DFT results

[PBEsol] Al4InP2Sb3 (#160): elastic modulus C44 = 26.02 GPa, polycrystalline Poisson's ratio ν (Hill average) = 0.287, Vickers hardness (empirical model) = 4.356 GPa, polycrystalline longitudinal elastic wave velocity v_l = 4.867 km/s, speed of sound (shear waves, polycrystal) = 2.658 km/s, Debye temperature (elastic) = 296.3 K
[PET-OMat-S (machine-learned potential)] Al3As2P (#119): elastic modulus C44 = 53.36 GPa, polycrystalline Poisson's ratio ν (Hill average) = 0.258, Vickers hardness (empirical model) = 6.283 GPa, polycrystalline longitudinal elastic wave velocity v_l = 6.307 km/s, speed of sound (shear waves, polycrystal) = 3.604 km/s, Debye temperature (elastic) = 421.6 K
[PET-OMAD-S (machine-learned potential)] platinum indium germanide (Pt5InGe) (#123): elastic modulus C44 = 77.36 GPa, polycrystalline Poisson's ratio ν (Hill average) = 0.351, polycrystalline longitudinal elastic wave velocity v_l = 4.131 km/s, speed of sound (shear waves, polycrystal) = 1.979 km/s, Debye temperature (elastic) = 262.4 K
[PET-OMat-S (machine-learned potential)] Be3Mg4S6Se (#160): elastic modulus C44 = 18.78 GPa, polycrystalline Poisson's ratio ν (Hill average) = 0.320, polycrystalline longitudinal elastic wave velocity v_l = 6.413 km/s, speed of sound (shear waves, polycrystal) = 3.300 km/s, Debye temperature (elastic) = 407.3 K
[PET-OMat-S (machine-learned potential)] Sn2SiGe2 (R3m): elastic modulus C44 = 25.72 GPa, polycrystalline Poisson's ratio ν (Hill average) = 0.251, Vickers hardness (empirical model) = 4.321 GPa, polycrystalline longitudinal elastic wave velocity v_l = 4.198 km/s, speed of sound (shear waves, polycrystal) = 2.422 km/s, Debye temperature (elastic) = 263.8 K
[SevenNet-l3i5 (machine-learned potential)] intermetallic Ca2Mg3Au (#166): elastic modulus C44 = 13.64 GPa, polycrystalline Poisson's ratio ν (Hill average) = 0.338, polycrystalline longitudinal elastic wave velocity v_l = 3.780 km/s, speed of sound (shear waves, polycrystal) = 1.868 km/s, Debye temperature (elastic) = 212.4 K
[HSE06] silver tantalum oxide (AgTaO3) (#221), on the lattice of KTaO3: elastic modulus C44 = 72.94 GPa, polycrystalline Poisson's ratio ν (Hill average) = 0.288, polycrystalline longitudinal elastic wave velocity v_l = 6.220 km/s, speed of sound (shear waves, polycrystal) = 3.391 km/s, Debye temperature (elastic) = 482.8 K
[PET-OMat-S (machine-learned potential)] hafnium vanadium molybdenum oxide (HfV2MoO6) (#146): elastic modulus C44 = 81.15 GPa, polycrystalline Poisson's ratio ν (Hill average) = 0.320, polycrystalline longitudinal elastic wave velocity v_l = 6.320 km/s, speed of sound (shear waves, polycrystal) = 3.249 km/s, Debye temperature (elastic) = 474.4 K
[HISS] Br2ILi (#194): elastic modulus C44 = -0.85 GPa
[PBEsol] barium gold phosphide (Ba2AuP) (#225): elastic modulus C44 = 22.08 GPa, polycrystalline Poisson's ratio ν (Hill average) = 0.260, polycrystalline longitudinal elastic wave velocity v_l = 3.268 km/s, speed of sound (shear waves, polycrystal) = 1.861 km/s, Debye temperature (elastic) = 200.6 K
[PET-OMat-S (machine-learned potential)] AlMgPSe (#160): elastic modulus C44 = 22.72 GPa, polycrystalline Poisson's ratio ν (Hill average) = 0.292, polycrystalline longitudinal elastic wave velocity v_l = 5.911 km/s, speed of sound (shear waves, polycrystal) = 3.202 km/s, Debye temperature (elastic) = 370.8 K
[PET-OMAD-S (machine-learned potential)] intermetallic MgCu2Zn3 (#191): elastic modulus C44 = 48.13 GPa, polycrystalline Poisson's ratio ν (Hill average) = 0.274, polycrystalline longitudinal elastic wave velocity v_l = 4.925 km/s, speed of sound (shear waves, polycrystal) = 2.749 km/s, Debye temperature (elastic) = 373.2 K